DFT results

crystal, symmetry, system, method, result
Ti4FeAu3, P4/mmm, "+1.5% biaxial strain in the (110) plane, other dimensions held", DFT (r2SCAN), "density of states within about 0.2 eV of the Fermi level 1.082 states/eV per atom; mean in-plane stress, positive in tension 5.013 GPa"
Hf3TiRh2, P4mm, -0.75% biaxial strain in the (001) plane, DFT (r2SCAN), "density of states within about 0.2 eV of the Fermi level 0.624 states/eV per atom; energy relative to the unstrained cell 1.246 meV/atom; mean in-plane stress, positive in tension -1.572 GPa"